| formula | symmetry | method | remark | result |
|---|---|---|---|---|
| IrCaP | P-6m2 | r2SCAN | - | conventional cell volume (Z = 1) 59.13 Å³ |
| AgZnGaS3 | Cm | rev-vdW-DF2 | - | conventional cell volume 251.9 Å³; number of atoms in the cell 12 |
| Al3MnHf3Ge2 | P-62m | r2SCAN | - | conventional cell volume (9 atoms) 149.9 Å³; volume per atom 16.66 Å³ |
| Sn2SeTe | P4mm | LDA | - | conventional cell volume 104.1 Å³; number of formula units Z 1 |
| Cs2TeCl2F4 | P-1 | r2SCAN | - | conventional cell volume (18 atoms) 500.8 Å³ |
| La2CoZnSb | P4/mmm | r²SCAN+rVV10 | - | conventional cell volume 124.8 Å³; number of atoms in the cell 5 |
| ordered MgSb0.5As1.5 | Cmc2_1 | PBEsol+D3(BJ) | - | conventional cell volume (24 atoms) 646.6 Å³; volume per atom 26.94 Å³ |
| Zn16Nb | Cmcm | r2SCAN | - | conventional cell volume 986.0 Å³; number of formula units Z 4 |
| SnHgYb | P6_3mc | r2SCAN | - | conventional cell volume (6 atoms) 154.3 Å³ |
| CaHfSiO5 | C2/c | r2SCAN | - | conventional cell volume 405.1 Å³; number of atoms in the cell 32 |
| In | I4/mmm | MACE-MPA-0 (machine-learned potential) | doubtful | conventional cell volume 54.42 Å³; number of atoms in the cell 2 |
| HgFr2F2Cl2 | I4/mmm | r2SCAN | - | conventional cell volume 407.0 Å³; number of formula units Z 2; volume per atom 29.07 Å³ |